Simulation summary

DFT-r2SCAN predicts that UN (space group R-3m) has a net moment of 0.00 μB/formula unit. DFT (LDA) gives KOCN (space group R3m) a net moment of 0.00 μB/formula unit.